Calculated properties

C₁₇H₁₃AgClN₃O₄S (P1̄) | r²SCAN+rVV10 | density of states effective mass for electrons: 2.3 m₀ | effective density of states in the conduction band at 300 K: 8.9e+19 per cm³ | energy separation to the next conduction band: 0.39 eV | m_h*: 18 m₀ | hole DOS effective mass: 11 m₀ | effective density of states at the valence band edge at 300 K: 9.3e+20 per cm³
strontium platinum germanide (SrPt₂Ge₂) (P4/nmm), (101) facet, terminated by 2 Sr, with PtGe beneath and, on the other side, PtGe-terminated, with PtGe and PtGe beneath | r²SCAN | γ_avg: 1.02 J/m2 | isotropic part of the mean tensile surface stress: 1.2 N/m